DFT results

With HSE, we obtain for rhombohedral Mg₂ZrPbO₆ [R3, #146] (+2% biaxial strain in the (0001) plane) a lattice strain perpendicular to the (0001) planes of -1.453 %.
Calculations on wurtzite SiGe [P63mc] (+1.2% biaxial strain in the (0001) plane) with r²SCAN yield a lattice strain perpendicular to the (0001) planes of -0.281 %.
Calculations on hexagonal Y₃CuSnS₇ [P6₃, #173] (+2% biaxial strain in the (0001) plane) with r²SCAN yield a lattice strain perpendicular to the (0001) planes of -2.525 %.
Calculations on rhombohedral In₃Te₄ [R-3m, #166] (-1% biaxial strain in the (0001) plane) with rVV10 yield a lattice strain perpendicular to the (0001) planes of 1.250 %.
Calculations on rhombohedral CsInI₃ [R-3, #148] (+1.5% biaxial strain in the (0001) plane) with GGA-PBEsol yield a lattice strain perpendicular to the (0001) planes of -1.639 %.
With r²SCAN, we obtain for rhombohedral sodium chromate (Na₂CrO₄) [R-3, #148] (-1% biaxial strain in the (0001) plane) a lattice strain perpendicular to the (0001) planes of 0.676 %.
Calculations on rhombohedral SrB₂PtO₆ [R-3, #148] (-1.2% biaxial strain in the (0001) plane) with HSE yield a lattice strain perpendicular to the (0001) planes of 1.560 %.
With HSE, we obtain for rhombohedral Al₆GaP₄As₃ [R3m, #160] (-1.6% biaxial strain in the (0001) plane) a lattice strain perpendicular to the (0001) planes of 0.819 %.
Calculations on rhombohedral BiSb₃S₃ [R-3m, #166] (+2% biaxial strain in the (0001) plane) with r2SCAN+D3(BJ) yield a lattice strain perpendicular to the (0001) planes of -2.992 %.